First-principles data

Within r2SCAN, ZnCs2Ge3Te8 (space group P212121) is found to have a volume of the unit cell of 2144 Å³ and a number of atoms in the cell of 56.

Within r²SCAN+rVV10, AgVO3·H2O (space group Pnma) is found to have a volume of the unit cell (32 atoms) of 372.8 Å³.

Within r2SCAN, Be2Cd2MgTe5 (space group I-4m2) is found to have a volume of the unit cell (Z = 2) of 590.9 Å³.

Within r2SCAN, TiPtCa2O6 (space group P21/c) is found to have a volume of the unit cell (20 atoms) of 227.0 Å³ and a volume per atom of 11.35 Å³.

Within r2SCAN, fluorite-type CoSi2 (space group Fm-3m) is found to have a volume of the unit cell of 151.6 Å³ and a number of formula units Z of 4.

Within r2SCAN, CuSc5Se4 (space group I4/m) is found to have a volume of the unit cell of 403.0 Å³ and a number of atoms in the cell of 20.

Within PBEsol, Ni6PtMn (space group P4/mmm) is found to have a volume of the unit cell of 89.90 Å³, a number of formula units Z of 1 and a volume per atom of 11.24 Å³.

HgLa3NaO6 (space group R-3c) was studied in r²SCANh, where its volume of the unit cell (hexagonal axes, 66 atoms) equals 1005 Å³ and its volume per atom equals 15.22 Å³.

Within PBEsol, In6P2As2BiSb (space group C2) is found to have a volume of the unit cell of 713.2 Å³, a number of formula units Z of 2 and a volume per atom of 29.72 Å³.

NbTaNa2O6 (space group Fm-3m) was studied in PBE, where its volume of the unit cell equals 503.2 Å³ and its number of formula units Z equals 4.

Li3Ir2H9 (space group P63/mmc) was studied in r2SCAN, where its volume of the unit cell (28 atoms) equals 240.8 Å³ and its volume per atom equals 8.600 Å³.

MgCa3Te2Se2 (space group Pmm2) was studied in r2SCAN, where its volume of the unit cell equals 221.9 Å³ and its number of formula units Z equals 1.

Within rSCAN, Ni (space group Fm-3m) is found to have a volume of the unit cell (4 atoms) of 42.11 Å³.

Bi2CuSr2Li (space group P-6m2) was studied in PET-MAD-S 1.6 (machine-learned potential), where its volume of the unit cell (Z = 1) equals 172.0 Å³ and its volume per atom equals 28.67 Å³.

NaBN (space group Pma2) was studied in r²SCAN+rVV10, where its volume of the unit cell equals 244.0 Å³ and its number of atoms in the cell equals 12.

Au2O3Se3S (space group P-1) was studied in r²SCAN+rVV10, where its volume of the unit cell equals 348.5 Å³ and its number of formula units Z equals 2.

ZnCaF4 (space group P4/mmm) was studied in LDA, where its volume of the unit cell equals 66.73 Å³ and its number of formula units Z equals 1.

CuAu-ordered AlGaAs2 was studied in PBE, where its volume of the unit cell equals 94.98 Å³ and its number of formula units Z equals 1.

half-Heusler PdTmSb was studied in HSE06, where its volume of the unit cell equals 281.5 Å³ and its number of atoms in the cell equals 12.

Sn2Mn3V3 (space group Amm2) was studied in SevenNet-l3i5 (machine-learned potential), where its volume of the unit cell (Z = 2) equals 233.0 Å³.

PtCu4Au (space group Immm) was studied in r2SCAN, where its volume of the unit cell (12 atoms) equals 159.4 Å³ and its volume per atom equals 13.28 Å³.

Rh5Fe2Si (space group P4/mmm) was studied in r2SCAN, where its volume of the unit cell (Z = 1) equals 106.2 Å³.

rhombohedral CsGeBr3 (space group R3m) was studied in HSE06, where its volume of the unit cell (hexagonal axes) equals 577.5 Å³ and its number of formula units Z equals 3.

Within r²SCAN+rVV10, In2MgS4 (space group Fd-3m) is found to have a volume of the unit cell (Z = 8) of 1247 Å³.